Computed values

* Cr2B3 (space group Cmcm), (010) surface, ending in Cr over B: DFT-r2SCAN moment within spheres of topmost atoms (Cr) 0.17 μB
* HfFeGe(101̄0) surface (space group P6̄2m, hexagonal), top layer Hf, then Ge: DFT-r2SCAN moment within spheres of topmost atoms (Fe) 2.90 μB
* perovskite SrIrO₃(010) surface, top layer a half-occupied layer of Ir, then O: DFT-r2SCAN moment within spheres of topmost atoms (Ir) 0.31 μB
* Bi₂FeO₆(001) surface (space group P4₂/mnm, tetragonal), top layer a half-occupied layer of FeO₂, then BiO₂: DFT-r2SCAN moment within spheres of topmost atoms (Fe) 0.86 μB
* Co2B (space group I4/mcm), (211) surface, ending in B over Co: DFT-r2SCAN moment within spheres of topmost atoms (Co) 1.87 μB
* pyrochlore Mn₂In₂O₇(110) surface, top layer a half-occupied layer of MnIn, then 2 O: r2SCAN+U moment within spheres of topmost atoms (Mn) 2.37 μB
* ZrCo₄Zn(110) surface (space group F4̄3m, cubic), top layer a half-occupied layer of Co, then ZrCo₂Zn: DFT-r2SCAN moment within spheres of topmost atoms (Co) 1.90 μB, moment within spheres of topmost atoms (Zr) 0.35 μB
* GeVTe₃(001) surface (space group P1̄, triclinic), top layer 3 Te, then Ge: r2SCAN+rVV10 moment within spheres of topmost atoms (V) 2.00 μB
* GdScO3 (space group P63/mmc), (10-10) surface, ending in ScO2 over Gd2O2: DFT-r2SCAN moment within spheres of topmost atoms (Gd) 6.84 μB
* YbCuW₂O₈(011) surface (space group P2/c, monoclinic), top layer a half-occupied layer of O, then CuO: DFT-r2SCAN moment within spheres of topmost atoms (Yb) 0.71 μB
* α-iron(III) oxide(011̄2) surface (space group R3̄c, rhombohedral), top layer O, then Fe: r2SCAN+U moment within spheres of topmost atoms (Fe) 3.73 μB
* Mn₂Ir(010) surface (space group Cmcm, orthorhombic), top layer Mn, then Ir: DFT-r2SCAN moment within spheres of topmost atoms (Mn) 4.14 μB
* Ti5CuSb2 (space group I4/mcm), (110) surface, ending in half a plane of Ti2Sb2 over 2 Ti: DFT-r2SCAN moment within spheres of topmost atoms (Ti) 0.03 μB
* orthorhombic perovskite calcium ruthenium trioxide(100) surface, top layer 2 O, then Ca: DFT-r2SCAN moment within spheres of topmost atoms (Ru) 1.09 μB
* BaAg₂VS₄(001) surface (space group I222, orthorhombic), top layer Ag, then 2 S: DFT-r2SCAN moment within spheres of topmost atoms (V) 0.82 μB
* CuAu-I-type MnIr(100) surface, top layer a half-occupied layer of Mn, then Ir: DFT-r2SCAN moment within spheres of topmost atoms (Mn) 3.97 μB